Simulation summary

## monoclinic Y₂CoZn₃ in Cm, No. 8
r2SCAN results
free-carrier plasma frequency: 2.60 eV
Fermi velocity vF (rms): 3.05 ×10⁵ m/s
ρ0λ product: 24.3 ×10⁻¹⁶ Ω m²
plasma frequency along the direction where it is lowest: 1.95 eV
highest plasma frequency ωp in any direction: 3.38 eV
resistivity–mean free path product along the best axis: 15.4 ×10⁻¹⁶ Ω m²

## trigonal LaScCu₂Ge₂ in P3̄m1, No. 164
r2SCAN results
free-carrier plasma frequency: 2.58 eV
Fermi velocity vF (rms): 3.83 ×10⁵ m/s
ρ0λ product: 32.1 ×10⁻¹⁶ Ω m²
plasma frequency along the direction where it is lowest: 1.67 eV
highest plasma frequency ωp in any direction: 2.92 eV
resistivity–mean free path product along the best axis: 26.3 ×10⁻¹⁶ Ω m²

## orthorhombic InTa₂Se₄ in Imm2, No. 44
r²SCAN+rVV10 results
free-carrier plasma frequency: 2.16 eV
Fermi velocity vF (rms): 3.42 ×10⁵ m/s
ρ0λ product: 37.2 ×10⁻¹⁶ Ω m²
plasma frequency along the direction where it is lowest: 0.46 eV
highest plasma frequency ωp in any direction: 2.81 eV
resistivity–mean free path product along the best axis: 22.0 ×10⁻¹⁶ Ω m²

## hexagonal CaPt₄Al₆ in P6̄m2, No. 187
r2SCAN results
free-carrier plasma frequency: 5.00 eV
Fermi velocity vF (rms): 6.01 ×10⁵ m/s
ρ0λ product: 13.9 ×10⁻¹⁶ Ω m²
plasma frequency along the direction where it is lowest: 3.99 eV
highest plasma frequency ωp in any direction: 6.57 eV
resistivity–mean free path product along the best axis: 9.35 ×10⁻¹⁶ Ω m²

## rhombohedral Au₂SiBi in R3̄m, No. 166
r2SCAN results
free-carrier plasma frequency: 8.11 eV
Fermi velocity vF (rms): 11.6 ×10⁵ m/s
ρ0λ product: 9.00 ×10⁻¹⁶ Ω m²
plasma frequency along the direction where it is lowest: 7.54 eV
highest plasma frequency ωp in any direction: 8.38 eV
resistivity–mean free path product along the best axis: 8.59 ×10⁻¹⁶ Ω m²

## tetragonal Mg₂TiZn₃ in P4/mmm, No. 123
r2SCAN results
free-carrier plasma frequency: 4.32 eV
Fermi velocity vF (rms): 5.38 ×10⁵ m/s
ρ0λ product: 15.3 ×10⁻¹⁶ Ω m²
plasma frequency along the direction where it is lowest: 3.46 eV
highest plasma frequency ωp in any direction: 4.69 eV
resistivity–mean free path product along the best axis: 13.3 ×10⁻¹⁶ Ω m²

## monoclinic Cu₃Ag in C2/m, No. 12
r2SCAN results
free-carrier plasma frequency: 8.64 eV
Fermi velocity vF (rms): 11.5 ×10⁵ m/s
ρ0λ product: 7.76 ×10⁻¹⁶ Ω m²
plasma frequency along the direction where it is lowest: 8.57 eV
highest plasma frequency ωp in any direction: 8.73 eV
resistivity–mean free path product along the best axis: 7.63 ×10⁻¹⁶ Ω m²

## Mn3PdP2 in Pmc21
r2SCAN results
free-carrier plasma frequency: 1.71 eV
Fermi velocity vF (rms): 4.05 ×10⁵ m/s
ρ0λ product: 69.3 ×10⁻¹⁶ Ω m²
plasma frequency along the direction where it is lowest: 0.67 eV
highest plasma frequency ωp in any direction: 2.19 eV
resistivity–mean free path product along the best axis: 42.6 ×10⁻¹⁶ Ω m²

## cubic TaFe₂Zn in Fm3̄m, No. 225
r2SCAN results
free-carrier plasma frequency: 3.38 eV
Fermi velocity vF (rms): 2.12 ×10⁵ m/s
ρ0λ product: 10.9 ×10⁻¹⁶ Ω m²

## tetragonal WNi₉Al₂ in P4/mmm, No. 123
r2SCAN results
free-carrier plasma frequency: 2.29 eV
Fermi velocity vF (rms): 3.30 ×10⁵ m/s
ρ0λ product: 35.4 ×10⁻¹⁶ Ω m²
plasma frequency along the direction where it is lowest: 1.57 eV
highest plasma frequency ωp in any direction: 2.57 eV
resistivity–mean free path product along the best axis: 28.3 ×10⁻¹⁶ Ω m²

## trigonal TiCoNi in P3̄m1, No. 164
r2SCAN results
free-carrier plasma frequency: 3.54 eV
Fermi velocity vF (rms): 3.14 ×10⁵ m/s
ρ0λ product: 14.5 ×10⁻¹⁶ Ω m²
plasma frequency along the direction where it is lowest: 3.50 eV
highest plasma frequency ωp in any direction: 3.63 eV
resistivity–mean free path product along the best axis: 14.2 ×10⁻¹⁶ Ω m²

## monoclinic Ti₂Ta₄C₃P₃ in C2/c, No. 15
r2SCAN results
free-carrier plasma frequency: 3.83 eV
Fermi velocity vF (rms): 5.70 ×10⁵ m/s
ρ0λ product: 19.8 ×10⁻¹⁶ Ω m²
plasma frequency along the direction where it is lowest: 3.77 eV
highest plasma frequency ωp in any direction: 3.94 eV
resistivity–mean free path product along the best axis: 19.6 ×10⁻¹⁶ Ω m²

## hexagonal CrN (chromium nitride) in P6₃/mmc, No. 194
r2SCAN results
free-carrier plasma frequency: 0.85 eV
Fermi velocity vF (rms): 1.47 ×10⁵ m/s
ρ0λ product: 113 ×10⁻¹⁶ Ω m²
plasma frequency along the direction where it is lowest: 0.48 eV
highest plasma frequency ωp in any direction: 1.30 eV
resistivity–mean free path product along the best axis: 53.3 ×10⁻¹⁶ Ω m²

## orthorhombic LaSi₃ in Cmcm, No. 63
r2SCAN results
free-carrier plasma frequency: 4.88 eV
Fermi velocity vF (rms): 7.44 ×10⁵ m/s
ρ0λ product: 16.8 ×10⁻¹⁶ Ω m²
plasma frequency along the direction where it is lowest: 1.82 eV
highest plasma frequency ωp in any direction: 6.10 eV
resistivity–mean free path product along the best axis: 11.6 ×10⁻¹⁶ Ω m²

## monoclinic BaBr₃ in P2₁/m, No. 11
r²SCAN+rVV10 results
free-carrier plasma frequency: 3.73 eV
Fermi velocity vF (rms): 12.5 ×10⁵ m/s
ρ0λ product: 43.9 ×10⁻¹⁶ Ω m²
plasma frequency along the direction where it is lowest: 0.03 eV
highest plasma frequency ωp in any direction: 6.46 eV
resistivity–mean free path product along the best axis: 14.6 ×10⁻¹⁶ Ω m²

## Ti3NbIn2N2 in P3m1
r2SCAN results
free-carrier plasma frequency: 3.28 eV
Fermi velocity vF (rms): 3.42 ×10⁵ m/s
ρ0λ product: 17.6 ×10⁻¹⁶ Ω m²
plasma frequency along the direction where it is lowest: 2.02 eV
highest plasma frequency ωp in any direction: 3.76 eV
resistivity–mean free path product along the best axis: 13.5 ×10⁻¹⁶ Ω m²

## trigonal Sr₃Au₄In₂Ga₂ in P3̄m1, No. 164
r2SCAN results
free-carrier plasma frequency: 4.69 eV
Fermi velocity vF (rms): 6.53 ×10⁵ m/s
ρ0λ product: 16.3 ×10⁻¹⁶ Ω m²
plasma frequency along the direction where it is lowest: 3.83 eV
highest plasma frequency ωp in any direction: 5.07 eV
resistivity–mean free path product along the best axis: 14.3 ×10⁻¹⁶ Ω m²

## YAu2Ga4 in Pnma
r2SCAN results
free-carrier plasma frequency: 3.39 eV
Fermi velocity vF (rms): 5.90 ×10⁵ m/s
ρ0λ product: 26.9 ×10⁻¹⁶ Ω m²
plasma frequency along the direction where it is lowest: 2.40 eV
highest plasma frequency ωp in any direction: 4.65 eV
resistivity–mean free path product along the best axis: 14.7 ×10⁻¹⁶ Ω m²

## trigonal TaNbC in P3m1, No. 156
r2SCAN results
free-carrier plasma frequency: 3.37 eV
Fermi velocity vF (rms): 5.20 ×10⁵ m/s
ρ0λ product: 24.4 ×10⁻¹⁶ Ω m²
plasma frequency along the direction where it is lowest: 3.27 eV
highest plasma frequency ωp in any direction: 3.57 eV
resistivity–mean free path product along the best axis: 22.0 ×10⁻¹⁶ Ω m²

## AgOsOCl4 in P-1
r²SCAN+rVV10 results
free-carrier plasma frequency: 2.27 eV
Fermi velocity vF (rms): 3.05 ×10⁵ m/s
ρ0λ product: 35.7 ×10⁻¹⁶ Ω m²
plasma frequency along the direction where it is lowest: 0.38 eV
highest plasma frequency ωp in any direction: 3.67 eV
resistivity–mean free path product along the best axis: 15.5 ×10⁻¹⁶ Ω m²

## cubic Zr₆PdGa in Pm3̄, No. 200
r2SCAN results
free-carrier plasma frequency: 3.37 eV
Fermi velocity vF (rms): 2.77 ×10⁵ m/s
ρ0λ product: 13.7 ×10⁻¹⁶ Ω m²
spin polarization of the current: 2 %

## hexagonal HfAuZn in P6₃/mmc, No. 194
r2SCAN results
free-carrier plasma frequency: 5.64 eV
Fermi velocity vF (rms): 6.39 ×10⁵ m/s
ρ0λ product: 10.4 ×10⁻¹⁶ Ω m²
plasma frequency along the direction where it is lowest: 4.00 eV
highest plasma frequency ωp in any direction: 7.96 eV
resistivity–mean free path product along the best axis: 5.34 ×10⁻¹⁶ Ω m²

## YSc4 in I4/mmm
r2SCAN results
free-carrier plasma frequency: 2.46 eV
Fermi velocity vF (rms): 2.33 ×10⁵ m/s
ρ0λ product: 21.0 ×10⁻¹⁶ Ω m²
plasma frequency along the direction where it is lowest: 1.47 eV
highest plasma frequency ωp in any direction: 2.82 eV
resistivity–mean free path product along the best axis: 15.7 ×10⁻¹⁶ Ω m²

## tetragonal BaPd₄In₆ in I4̄2m, No. 121
r2SCAN results
free-carrier plasma frequency: 3.02 eV
Fermi velocity vF (rms): 3.74 ×10⁵ m/s
ρ0λ product: 21.8 ×10⁻¹⁶ Ω m²
plasma frequency along the direction where it is lowest: 2.85 eV
highest plasma frequency ωp in any direction: 3.09 eV
resistivity–mean free path product along the best axis: 20.8 ×10⁻¹⁶ Ω m²

## tetragonal Sr₅Mg₄In₄ in I4/m, No. 87
r2SCAN results
free-carrier plasma frequency: 2.74 eV
Fermi velocity vF (rms): 3.73 ×10⁵ m/s
ρ0λ product: 26.6 ×10⁻¹⁶ Ω m²
plasma frequency along the direction where it is lowest: 2.13 eV
highest plasma frequency ωp in any direction: 3.67 eV
resistivity–mean free path product along the best axis: 15.7 ×10⁻¹⁶ Ω m²

## tetragonal Co₂Pd₉Pt in P4/mmm, No. 123
r2SCAN results
free-carrier plasma frequency: 5.02 eV
Fermi velocity vF (rms): 3.79 ×10⁵ m/s
ρ0λ product: 9.71 ×10⁻¹⁶ Ω m²
plasma frequency along the direction where it is lowest: 4.53 eV
highest plasma frequency ωp in any direction: 5.25 eV
resistivity–mean free path product along the best axis: 8.72 ×10⁻¹⁶ Ω m²

## orthorhombic YCo₂GeN in Cmcm, No. 63
r2SCAN results
free-carrier plasma frequency: 1.84 eV
Fermi velocity vF (rms): 1.92 ×10⁵ m/s
ρ0λ product: 30.8 ×10⁻¹⁶ Ω m²
plasma frequency along the direction where it is lowest: 1.44 eV
highest plasma frequency ωp in any direction: 2.05 eV
resistivity–mean free path product along the best axis: 26.0 ×10⁻¹⁶ Ω m²

## tetragonal V₆FeCo in I4/mmm, No. 139
r2SCAN results
free-carrier plasma frequency: 3.44 eV
Fermi velocity vF (rms): 3.16 ×10⁵ m/s
ρ0λ product: 14.6 ×10⁻¹⁶ Ω m²
plasma frequency along the direction where it is lowest: 2.92 eV
highest plasma frequency ωp in any direction: 3.68 eV
resistivity–mean free path product along the best axis: 12.7 ×10⁻¹⁶ Ω m²

## orthorhombic La₂Cu₂Sn₃ in Cmcm, No. 63
r2SCAN results
free-carrier plasma frequency: 2.33 eV
Fermi velocity vF (rms): 4.52 ×10⁵ m/s
ρ0λ product: 44.2 ×10⁻¹⁶ Ω m²
plasma frequency along the direction where it is lowest: 1.51 eV
highest plasma frequency ωp in any direction: 2.69 eV
resistivity–mean free path product along the best axis: 34.1 ×10⁻¹⁶ Ω m²

## triclinic Au₅Al₂Sn₂ in P1̄, No. 2
r2SCAN results
free-carrier plasma frequency: 5.33 eV
Fermi velocity vF (rms): 8.10 ×10⁵ m/s
ρ0λ product: 14.7 ×10⁻¹⁶ Ω m²
plasma frequency along the direction where it is lowest: 4.71 eV
highest plasma frequency ωp in any direction: 5.80 eV
resistivity–mean free path product along the best axis: 12.7 ×10⁻¹⁶ Ω m²

## Pd8Au2Te in C2/m
r2SCAN results
free-carrier plasma frequency: 3.98 eV
Fermi velocity vF (rms): 4.39 ×10⁵ m/s
ρ0λ product: 14.8 ×10⁻¹⁶ Ω m²
plasma frequency along the direction where it is lowest: 3.64 eV
highest plasma frequency ωp in any direction: 4.35 eV
resistivity–mean free path product along the best axis: 13.3 ×10⁻¹⁶ Ω m²

## tetragonal CeRhAsN in P4/nmm, No. 129
r2SCAN results
free-carrier plasma frequency: 2.50 eV
Fermi velocity vF (rms): 2.60 ×10⁵ m/s
ρ0λ product: 21.6 ×10⁻¹⁶ Ω m²
plasma frequency along the direction where it is lowest: 0.72 eV
highest plasma frequency ωp in any direction: 3.02 eV
resistivity–mean free path product along the best axis: 14.9 ×10⁻¹⁶ Ω m²